DFT results

Formula & Symmetry & Case & Theory & Volume [Å^3/atom] \\
\hline
ordered Na$_{0.75}$Li$_{0.25}$I & Cmmm, no. 65 & - & r2SCAN+rVV10 & 31.2 \\
Fe$_{3}$Zn & Cmmm, no. 65 & - & r2SCAN meta-GGA & 12.2 \\
La$_{3}$SbN & P6$_{3}$/mmc, no. 194 & - & r2SCAN+rVV10 & 25.7 \\
Rb$_{3}$K$_{3}$Hg$_{3}$Te$_{2}$Se & Imm2, no. 44 & at 1 GPa & DFT (PBEsol) & 32.9 \\